Task: estimate the DFT (r2SCAN) result for Y2Si3O3N4 melilite.
Answer: r.m.s. amplitude of thermal vibration of Y along the c-axis at T = 298 K 0.066 Å, Y RMS displacement ⊥ c at 298 K 0.070 Å, r.m.s. amplitude of thermal vibration of Si along the c-axis at T = 298 K 0.056 Å, Si RMS displacement ⊥ c at 298 K 0.056 Å, r.m.s. amplitude of thermal vibration of O along the c-axis at T = 298 K 0.062 Å and O RMS displacement ⊥ c at 298 K 0.082 Å

Task: estimate the r2SCAN+DMFT at 600 K with a fixed double counting result for Fe5BeB2 in I4/mcm (double counting: fixed, bands: r2scan, kelvin: 600).
Answer: magnetic-ion share of the DMFT DOS at the gap edge where that share is smaller (0 if gapless or if a wide band sets the gap) 0.00 %

Task: estimate the DFT-PBEsol result for Ca6PtAg in Amm2.
Answer: calculated E_gap 0.00 eV

Task: estimate the DFT (r2SCAN) result for Y2Pd3Au3 in R32.
Answer: unscreened free-carrier plasma energy ħω_p 4.29 eV, smallest eigenvalue of the unscreened plasma frequency tensor 4.24 eV, energy of the lowest plasmon mode 11.01 eV, absorptance averaged over the solar spectrum in the opaque limit 48 %, luminous transmittance of a 10 nm thick film 25 % and hyperbolic bandwidth 0.00 eV

Q: What does PET-OMAD-S (machine-learned potential) give for a (010)-oriented surface of ScZrZn2 in Cmcm (4.7 Å slab)?
A: The surface energy σ is 1.46 J/m².

Task: estimate the HISS result for V2AlZn2 in P1.
Answer: calculated E_gap 0.00 eV

Task: estimate the HSE12 result for ZrOsAs in P31m.
Answer: density of states within about 0.4 eV of the Fermi energy 0.358 states/eV per atom

Task: estimate the r2SCAN+U+rVV10 shifted to the HSE06 gap result for CsWH2Cl8 in P-1.
Answer: calculated absorption onset relative to the band gap 0.94 eV, direct absorption onset at α = 10 μm⁻¹ 2.67 eV, coefficient of direct absorption for 589 nm light 0.31 per μm and photovoltaic efficiency limit of a 0.5 μm film from direct optical transitions 10.9 %